Calculated properties

Q: What does r2SCAN with HSE06's shift give for amorphous Si55Al45 oxide (remark: a learned potential made the glass)?
A: The calculated Tauc band gap is 6.38 eV and the optical constant n at 633 nm is 1.546.

Q: What does r2SCAN with HSE06's shift give for La–Al–Hf–O–N glass (32.6 at.% La, 5.6 at.% Al, 2 at.% Hf, 56.8 at.% O and 3 at.% N) (remark: a learned potential made the glass)?
A: The calculated Tauc band gap is 3.853 eV and the optical constant n at 633 nm is 2.071.

Q: What does r2SCAN with HSE06's shift give for GeSbSe glass (atomic ratio Ge:Sb:Se = 37:33:30) (remark: a learned potential made the glass; this method failed a lab check: Tauc gap, between like materials)?
A: The calculated Tauc band gap is 0.322 eV.

Q: What does r2SCAN with HSE06's shift give for Zr–Hf–O–N glass (20 at.% Zr, 13.9 at.% Hf, 62.8 at.% O and 3.3 at.% N) (remark: a learned potential made the glass)?
A: The calculated Tauc band gap is 4.315 eV and the optical constant n at 633 nm is 2.201.